Computed values

[r²SCAN+rVV10 with HSE06 band edges] SiO2(101) (P41212)/monoclinic Ta2O5(100): band offset VBM(SiO2) − VBM(Ta2O5) = -0.49 eV, band offset CBM(SiO2) − CBM(Ta2O5) = 2.37 eV; vs observed: the interface of SiO2 with Ta2O5: conduction band offset = 3.1 eV (in size, film)
[r²SCAN+D3(BJ)] Zr3SeTe5 [P3m1], -0.8% biaxial strain in the (0001) plane: average DOS within approximately ±0.2 eV of the Fermi level = 0.219 states/eV per atom, strain-induced change in total energy = 1.291 meV atom⁻¹, average in-plane stress (σ_xx + σ_yy)/2 (tensile > 0) = -0.816 GPa
[r²SCAN with HSE06 band edges] Cs4Mg3H10 [Cmce], substitutional Sc impurity at the Mg site (Sc_Mg), on the 8f position with (x, y, z) = (0, 0.12, 0.84) (remark: further charges may be stable): (+/0) level relative to the valence band maximum = 2.93 eV, (+/0) level's depth below the conduction band minimum = 1.34 eV, (0/−) level relative to the valence band maximum = 4.20 eV, (0/−) level's depth below the conduction band minimum = 0.07 eV
[r²SCAN+rVV10] VTeSe4 [P-1], sheet, 1 ML (remark: doubtful: it includes the strain energy of another functional's geometry): formation energy from the elements = -0.26 eV per atom
[r2SCAN meta-GGA] Pt2InSn [P4/mmm]: cell volume per atom = 18.1 Å3/atom
[r2SCAN meta-GGA] NaSCN·2H2O [P-1]: r2SCAN band gap before spin-orbit correction = 4.92 eV
[OFR2] SbOBr [P4/nmm], (001)-plane biaxial strain: +3%: calculated minimum direct band gap = 1.784 eV
[r2SCAN meta-GGA] HfZrSn2Se8 [I-4m2]: crystallographic density D_x = 5.710 g/cm^3, ⟨d_NN⟩ = 2.567 Å, lattice parameter a = 8.809 Å, cell length c = 8.537 Å, average of the 4 shortest interatomic distances from the Se site = 2.743 Å
[r²SCAN+rVV10 with HSE06 band edges] orthorhombic Ni2Si(100) deposited on tetragonal PtS(101) (remark: this method failed a lab check: a barrier's change between two metals on one substrate): n-type Schottky barrier = 0.67 eV, p-type Schottky barrier = 0.90 eV
[r²SCAN+U] CaMn2SnO6 [P21] (remark: the magnetic order is undecided): maximum local magnetic moment = 4.22 Bohr magnetons, magnetization = 0.85 T, energy by which FM order is favored over the best competing order = 0.0 meV per magnetic atom
[HSE06 hybrid DFT] AgCr2O6 [P-1]: calculated electronic band gap = 1.77 eV
[MACE-MPA-0 (machine-learned potential)] GdLuO3 [P3m1], 1 + 1 superlattice: θ_D^el = 280.0 K
[r²SCAN+rVV10] K3PmTb2Te6 [C2/m]: electron mass parallel to the b-axis = 0.41 m_0, m_e* along a = 0.41 m_0, effective electron mass along c* = 0.72 m_0
[r2SCAN meta-GGA] CaNiSi2 [R-3m]: unscreened free-electron (Drude) plasma energy = 4.83 eV, smallest principal value of unscreened ħω_p = 3.77 eV, ħω of the lowest plasmon = 15.68 eV, absorptance averaged over the solar spectrum in the opaque limit = 52 %, visible transmittance T_vis at a film thickness of 10 nm = 43 %, width of the hyperbolic region = 0.00 eV
[MS2] B1 KBr: orientation-averaged shear modulus G = 8.53 GPa, Young's modulus (isotropic average) = 21.7 GPa, ν (polycrystalline) = 0.271, elastic stiffness coefficient c11 = 37.6 GPa, elastic stiffness coefficient c12 = 4.9 GPa, elastic stiffness coefficient c13 = 4.9 GPa; vs observed: shear modulus = 7.2 GPa (rocksalt), Young's modulus = 26.9 GPa (cubic, single crystal), Poisson's ratio = 0.275 (rock salt, 300 K, Hill average of single-crystal constants, ultrasonic pulse), C11 = 34.68 GPa (cubic, single crystal, 298 K), C12 = 5.8 GPa (cubic, single crystal, 298 K)
[r2SCAN meta-GGA] Y2ScRh3 [P4/mmm]: cell volume per atom = 18.8 Å3/atom
[DFT (PBEsol)] Pb3HgRu4O14 [R-3m]: crystallographic density D_x = 8.95 g/cm^3, DOS(E_F) = 0.61 per eV per atom
[r2SCAN meta-GGA] Y2Zr2N3 [C2/m]: elastic stiffness constant C44 = 118 GPa, elastic stiffness constant C55 = 102 GPa, elastic stiffness constant C66 = 105 GPa, elastic stiffness constant C15 = 42.0 GPa, elastic stiffness constant C25 = -1.8 GPa, elastic stiffness constant C35 = 8.1 GPa
[r²SCAN+rVV10] Pb(111) on top of MnP-type NiSi(111): separation work = 1.45 J m-2, metal–substrate work of adhesion W_a (not exceeding 2σ_metal) = 0.93 J m-2, Young contact angle θ_Y = 0 °, interfacial distance = 1.84 Å
[r2SCAN meta-GGA] RhPd5Sn2 [Pbam]: product of resistivity and electron mean free path along the least favourable axis = 18.3 ×10⁻¹⁶ Ω m²
[r²SCAN+rVV10] SrLaGaS4 [P21/m] (remark: elastically unstable): elastic stiffness constant C44 = 19.3 GPa, elastic stiffness constant C55 = 36.6 GPa, elastic stiffness constant C66 = -3.5 GPa, elastic stiffness constant C15 = -17.6 GPa, elastic stiffness constant C25 = 1.0 GPa, elastic stiffness constant C35 = 1.5 GPa
[LDA (VWN)] VBiO3 [Pm-3m], on the lattice of AlBiO3: average DOS within approximately ±0.2 eV of the Fermi level = 0.489 states/eV per atom, max. atomic spin moment m_s = 0.000 Bohr magnetons
[r2SCAN meta-GGA] RbAgPS3 [P21/c]: magnetization M = 0.00 Bohr magnetons per atom
[r2SCAN meta-GGA] BaPdP [P-6m2], neutral P vacancy, 24-atom cell, from the pure elements (remark: doubtful): defect formation enthalpy ΔH_f = 2.29 eV